First-principles data

- TiMnCo4 [F-43m]: r²SCAN site moments (Ti) -0.78 μB, site moments (Mn) 3.72 μB, site moments (Co) 1.75 μB
- Na2BiCuF8 [P-1]: r2SCAN+U volume 13.2 Å³ per atom
- gallium monochloride [C2/m]: r2SCAN+rVV10 volume 26.6 Å³ per atom
- Dy2RhSi3 [P6_3/mmc]: r²SCAN mean Bader basin volume (Dy) 16.2 Å³, mean Bader basin volume (Rh) 22.7 Å³, mean Bader basin volume (Si) 19.4 Å³